Computed values

- Ba4Nb2TeO12 in R3m, #160, holes: HSE06 with spin–orbit coupling (remark: The holes are so heavy that they may hop rather than move in bands, which the calculation assumes) maximum S²σ/τ at 300 K 20 ×10¹⁰ W/(m K² s), maximum S²σ/τ at 600 K 25 ×10¹⁰ W/(m K² s), maximum S²σ/τ at 900 K 25 ×10¹⁰ W/(m K² s)